Simulation summary

| Formula | Space group | System | Method | Result |
|---|---|---|---|---|
| RbSb2Se4 | P-1 | conduction electrons | HSE06+SOC | peak thermoelectric power factor per relaxation time at room temperature 8.5 ×10¹⁰ W/(m K² s); peak thermoelectric power factor per relaxation time at 600 K 21 ×10¹⁰ W/(m K² s); peak thermoelectric power factor per relaxation time at 900 K 34 ×10¹⁰ W/(m K² s) |
| Mn3Rh4Zn | Pmmm | - | r2SCAN | nearest-neighbour bond length d(Rh–Zn) 2.60 angstrom; nearest-neighbour bond length d(Mn–Rh) 2.61 angstrom |